At the DFT-r2SCAN level, Ba2ZnSn7 in P-4m2 shows an optical dielectric constant (real part, 633 nm) of -3.2 and an imaginary permittivity ε″ at 633 nm of 21.

According to DFT-r2SCAN, orthorhombic Mg2PdAu5 in Pbam has an optical dielectric constant (real part, 633 nm) of -11 and an imaginary permittivity ε″ at 633 nm of 11.